Computed values

[HSE06 hybrid DFT] β-Si3N4 [P63/m], B on Si's site next to Ti on Si's site (remark: shallow levels aren't counted): maximum stable charge = 0 e, minimum stable charge = -2 e
[HSE06 hybrid DFT] periclase (MgO), defect pair of a scandium-for-magnesium substitution and a nitrogen-for-oxygen substitution (Sc_Mg–N_O) (remark: shallow levels aren't counted): maximum stable charge = 2 e, minimum stable charge = 0 e
[HSE06 hybrid DFT] alpha-Al2O3, defect pair of a germanium-for-aluminum substitution and a germanium-for-aluminum substitution (Ge_Al–Ge_Al) (remark: shallow levels aren't counted): maximum stable charge = 2 e
[HSE06 hybrid DFT] 2H-WSe2, defect pair of a missing selenium atom and a chlorine-for-selenium substitution (v_Se–Cl_Se) (remark: shallow levels aren't counted): maximum stable charge = 1 e, minimum stable charge = -1 e
[HSE06 hybrid DFT] zinc-blende ZnTe, defect pair of a chlorine-for-tellurium substitution and an aluminum-for-zinc substitution (Cl_Te–Al_Zn) (remark: Al_Zn–Cl_Te can rearrange into a lower defect; shallow levels aren't counted): maximum stable charge = 2 e